DFT results

Mn2RhPt (space group I4/mmm); GGA-PBEsol; a-axis resistivity at 300 K: 21 μΩ-cm; c-axis resistivity at 300 K: 32 μΩ-cm